barium strontium thallium oxide Ba2SrTlO (space group P4/mmm) by DFT-PBEsol -> bulk modulus 37 GPa
AgAuSnO2 (space group C2/c) by LAK (remark: doubtful: it includes the strain energy of another functional's geometry) -> formation energy -0.8 eV/atom
cesium manganese bromide Cs3MnBr7 (space group P4/mbm) by r2SCAN+U+rVV10 -> other spins edge below the valence band top 0.02 eV, other spins edge above the conduction band bottom 2.26 eV
NbV2O6 (space group P1) by r2SCAN+U and HSE06 -> static dielectric constant 18